{"compound": "Bi4Mo2O11(O2)", "space_group": "#1", "method": "HSE06 hybrid DFT", "calculated energy band gap [eV]": 2.86}
{"compound": "Sc2CrRh9", "space_group": "P4/mmm", "method": "r2SCAN meta-GGA", "magnetization M [μB/atom]": 0.00}
{"compound": "MgRuNi2C", "space_group": "#123", "method": "DFT-LDA", "remark": "doubtful: it includes the strain energy of another functional's geometry", "E_form [eV/atom]": -0.13}
{"compound": "K2UGeO6", "space_group": "P42/m", "method": "r2SCAN meta-GGA", "K0 [GPa]": 64}
{"compound": "MnNi3Ga", "space_group": "#15", "method": "r2SCAN meta-GGA", "K0 [GPa]": 174}
{"compound": "La2Pd6Zn", "space_group": "#164", "method": "r2SCAN meta-GGA", "unscreened free-electron (Drude) plasma energy [eV]": 3.77, "minimum unscreened plasma energy over polarizations [eV]": 3.10, "lowest bulk plasmon energy [eV]": 9.42, "αs (opaque sample) [%]": 48, "T_vis of a 10 nm film [%]": 22, "bandwidth of hyperbolic dispersion [eV]": 0.00}
{"compound": "BaTiAs2O8", "space_group": "#12", "method": "DFT-LDA", "median optical transition energy [eV]": 7.779}
{"compound": "Fe5Pb", "space_group": "#123", "method": "AM05", "average DOS within approximately ±0.2 eV of the Fermi level [states/eV per atom]": 0.866, "DOS spin polarization near EF [%]": -51.30, "highest spin moment of any atom [Bohr magnetons]": 2.634}